Calculated properties

orthorhombic Ag1 Cr1 S4 Zr1 (Imma); r2SCANh; unit cell volume (Z = 4): 576.5 Å³; volume per atom: 20.59 Å³
tetragonal O4 Si1 Sr2 (I4/mmm); MACE-MPA-0 (machine-learned potential); volume of the conventional unit cell: 173.3 Å³; number of formula units Z: 2
tetragonal Pd1 Ti2 W1 (P4/mmm); r2SCAN meta-GGA; volume of the conventional unit cell (4 atoms): 63.28 Å³
monoclinic La1 Se6 Y3 (P2<sub>1</sub>/m); r2SCAN+rVV10; unit cell volume (20 atoms): 539.0 Å³
monoclinic F2 Ga1 H5 N2 (Pc); r2SCAN+rVV10; unit cell volume (Z = 2): 150.0 Å³
hexagonal Be1 Se1 (P6<sub>3</sub>/mmc); r2SCAN meta-GGA; unit cell volume (4 atoms): 59.33 Å³; volume per atom: 14.83 Å³
rhombohedral In1 S6 Sr2 U1 (R3); r2SCAN+rVV10; volume of the unit cell (hexagonal axes): 762.9 Å³; number of atoms in the cell: 30
tetragonal Ca1 Ga2 Ir1 Pt1 (P4/nmm); r2SCAN meta-GGA; conventional cell volume: 185.0 Å³; number of formula units Z: 2
2H-WS<sub>2</sub>; r2SCAN+rVV10; conventional cell volume (6 atoms): 108.8 Å³; volume per atom: 18.14 Å³
Ti4CdAlC2 (P-6m2); GGA-PBEsol; unit-cell volume: 112.8 Å³; number of formula units Z: 1
tetragonal Nb4 Ta5 Ti1 (P4/mmm); r2SCAN meta-GGA; cell volume (Z = 1): 179.9 Å³
tetragonal As2 Fe2 Sr1 (I4/mmm); B3LYP; cell volume: 216.0 Å³; number of formula units Z: 2; volume per atom: 21.60 Å³